Simulation summary

LaPd2Ge2 (P4/nmm, no. 129)
functional: r²SCAN
unit cell volume (10 atoms): 194.8 Å³